Computed values

Task: estimate the HSE06 with spin–orbit coupling result for negative charge carriers (e⁻) in Ca3MoO6 [P2_1/c, monoclinic].
Answer: thermoelectric power (TEP) at 600 K with doping of 1e+18 per cubic centimetre -703 uV/K, thermoelectric power (TEP) at 600 K with doping of 1e+19 per cubic centimetre -505 uV/K, thermoelectric power (TEP) at 600 K with doping of 1e+20 per cubic centimetre -314 uV/K and thermoelectric power (TEP) at 600 K with doping of 1e+21 per cubic centimetre -151 uV/K

Q: What does HSE06 with spin–orbit coupling give for holes in Bi2Se3 [C2/m]?
A: The thermoelectric power (TEP) at 600 K with doping of 1e+18 per cubic centimetre is 511 uV/K, the thermoelectric power (TEP) at 600 K with doping of 1e+19 per cubic centimetre is 425 uV/K, the thermoelectric power (TEP) at 600 K with doping of 1e+20 per cubic centimetre is 238 uV/K and the thermoelectric power (TEP) at 600 K with doping of 1e+21 per cubic centimetre is 90 uV/K.

Task: estimate the HSE06 with spin–orbit coupling result for negative charge carriers (e⁻) in CaGaO(BO3) [Ccc2, orthorhombic].
Answer: thermoelectric power (TEP) at 600 K with doping of 1e+18 per cubic centimetre -497 uV/K, thermoelectric power (TEP) at 600 K with doping of 1e+19 per cubic centimetre -302 uV/K and thermoelectric power (TEP) at 600 K with doping of 1e+20 per cubic centimetre -127 uV/K

Task: estimate the r2SCAN with spin–orbit coupling result for electrons in Sm(OH)2Cl [Pnma].
Answer: thermoelectric power (TEP) at 600 K with doping of 1e+18 per cubic centimetre -589 uV/K, thermoelectric power (TEP) at 600 K with doping of 1e+19 per cubic centimetre -392 uV/K, thermoelectric power (TEP) at 600 K with doping of 1e+20 per cubic centimetre -204 uV/K and thermoelectric power (TEP) at 600 K with doping of 1e+21 per cubic centimetre -67 uV/K

Task: estimate the HSE06 with spin–orbit coupling result for negative charge carriers (e⁻) in 2H-molybdenum(IV) telluride.
Answer: thermoelectric power (TEP) at 600 K with doping of 1e+18 per cubic centimetre -677 uV/K, thermoelectric power (TEP) at 600 K with doping of 1e+19 per cubic centimetre -479 uV/K, thermoelectric power (TEP) at 600 K with doping of 1e+20 per cubic centimetre -286 uV/K and thermoelectric power (TEP) at 600 K with doping of 1e+21 per cubic centimetre -120 uV/K

Q: What does HSE06 with spin–orbit coupling give for negative charge carriers (e⁻) in Rb2Mg(H2P2O7)2·2H2O [P-1, triclinic]?
A: The thermoelectric power (TEP) at 600 K with doping of 1e+18 per cubic centimetre is -497 uV/K, the thermoelectric power (TEP) at 600 K with doping of 1e+19 per cubic centimetre is -301 uV/K and the thermoelectric power (TEP) at 600 K with doping of 1e+20 per cubic centimetre is -126 uV/K.

Q: What does HSE06 with spin–orbit coupling give for negative charge carriers (e⁻) in AuPS4 [P-1, triclinic]?
A: The thermoelectric power (TEP) at 600 K with doping of 1e+18 per cubic centimetre is -627 uV/K, the thermoelectric power (TEP) at 600 K with doping of 1e+19 per cubic centimetre is -429 uV/K, the thermoelectric power (TEP) at 600 K with doping of 1e+20 per cubic centimetre is -240 uV/K and the thermoelectric power (TEP) at 600 K with doping of 1e+21 per cubic centimetre is -90 uV/K.

Task: estimate the r2SCAN with spin–orbit coupling result for negative charge carriers (e⁻) in Tl2BeF4 (thallium tetrafluoroberyllate) [Pnma, orthorhombic].
Answer: thermoelectric power (TEP) at 600 K with doping of 1e+18 per cubic centimetre -634 uV/K, thermoelectric power (TEP) at 600 K with doping of 1e+19 per cubic centimetre -436 uV/K, thermoelectric power (TEP) at 600 K with doping of 1e+20 per cubic centimetre -247 uV/K and thermoelectric power (TEP) at 600 K with doping of 1e+21 per cubic centimetre -100 uV/K

Q: What does r2SCAN with spin–orbit coupling give for holes in the valence band of Pb2Te3 [C2/c, monoclinic] (remark: The undoped crystal's own electrons and holes change the coefficient by 10 μV/K or more up to 10¹⁸ per cm³ at 300 K, up to 10¹⁹ at 600 K and up to 10²⁰ at 900 K, and the second set's often at heavier doping and lower temperature too. Those values hang on the gap, and on giving electrons and holes the same relaxation time. r2SCAN usually makes a gap too narrow. HSE06 gives these bands a gap of 0.42 eV)?
A: The thermoelectric power (TEP) at 600 K with doping of 1e+18 per cubic centimetre is 24 uV/K, the thermoelectric power (TEP) at 600 K with doping of 1e+19 per cubic centimetre is 257 uV/K, the thermoelectric power (TEP) at 600 K with doping of 1e+20 per cubic centimetre is 222 uV/K and the thermoelectric power (TEP) at 600 K with doping of 1e+21 per cubic centimetre is 76 uV/K.

Q: What does HSE06 with spin–orbit coupling give for electrons in CuI [P-3m1]?
A: The thermoelectric power (TEP) at 600 K with doping of 1e+18 per cubic centimetre is -406 uV/K, the thermoelectric power (TEP) at 600 K with doping of 1e+19 per cubic centimetre is -216 uV/K and the thermoelectric power (TEP) at 600 K with doping of 1e+20 per cubic centimetre is -75 uV/K.

Q: What does HSE06 with spin–orbit coupling give for holes in ZnSe [R3m]?
A: The thermoelectric power (TEP) at 600 K with doping of 1e+18 per cubic centimetre is 595 uV/K, the thermoelectric power (TEP) at 600 K with doping of 1e+19 per cubic centimetre is 398 uV/K, the thermoelectric power (TEP) at 600 K with doping of 1e+20 per cubic centimetre is 209 uV/K and the thermoelectric power (TEP) at 600 K with doping of 1e+21 per cubic centimetre is 70 uV/K.

Task: estimate the HSE06 with spin–orbit coupling result for holes in the valence band of SbO2F [Cc, monoclinic] (remark: The holes are so heavy that they may hop rather than move in bands, which the calculation assumes).
Answer: thermoelectric power (TEP) at 600 K with doping of 1e+18 per cubic centimetre 876 uV/K, thermoelectric power (TEP) at 600 K with doping of 1e+19 per cubic centimetre 678 uV/K, thermoelectric power (TEP) at 600 K with doping of 1e+20 per cubic centimetre 480 uV/K and thermoelectric power (TEP) at 600 K with doping of 1e+21 per cubic centimetre 283 uV/K

Task: estimate the r2SCAN with spin–orbit coupling result for holes in the valence band of chalcopyrite zinc germanium dinitride.
Answer: thermoelectric power (TEP) at 600 K with doping of 1e+18 per cubic centimetre 699 uV/K, thermoelectric power (TEP) at 600 K with doping of 1e+19 per cubic centimetre 502 uV/K, thermoelectric power (TEP) at 600 K with doping of 1e+20 per cubic centimetre 314 uV/K and thermoelectric power (TEP) at 600 K with doping of 1e+21 per cubic centimetre 157 uV/K

Task: estimate the HSE06 with spin–orbit coupling result for holes in GaAl3Sb4 [P-43m].
Answer: thermoelectric power (TEP) at 600 K with doping of 1e+18 per cubic centimetre 519 uV/K, thermoelectric power (TEP) at 600 K with doping of 1e+19 per cubic centimetre 324 uV/K, thermoelectric power (TEP) at 600 K with doping of 1e+20 per cubic centimetre 150 uV/K and thermoelectric power (TEP) at 600 K with doping of 1e+21 per cubic centimetre 52 uV/K

Task: estimate the r2SCAN with spin–orbit coupling result for holes in the valence band of LaZn2PN4 [I-42m, tetragonal].
Answer: thermoelectric power (TEP) at 600 K with doping of 1e+18 per cubic centimetre 710 uV/K, thermoelectric power (TEP) at 600 K with doping of 1e+19 per cubic centimetre 513 uV/K, thermoelectric power (TEP) at 600 K with doping of 1e+20 per cubic centimetre 324 uV/K and thermoelectric power (TEP) at 600 K with doping of 1e+21 per cubic centimetre 171 uV/K

Task: estimate the HSE06 with spin–orbit coupling result for holes in the valence band of Li2BeH4 (lithium tetrahydridoberyllate) [P2_1/c, monoclinic].
Answer: thermoelectric power (TEP) at 600 K with doping of 1e+18 per cubic centimetre 745 uV/K, thermoelectric power (TEP) at 600 K with doping of 1e+19 per cubic centimetre 547 uV/K, thermoelectric power (TEP) at 600 K with doping of 1e+20 per cubic centimetre 351 uV/K and thermoelectric power (TEP) at 600 K with doping of 1e+21 per cubic centimetre 167 uV/K